Computed values

[DFT-HSE06] CuPO3 (space group Pbcm): calculated band gap E_g = 3.4 eV
[HSE06+D3] triclinic C7H7BrN2S (space group #2): calculated band gap E_g = 4.4 eV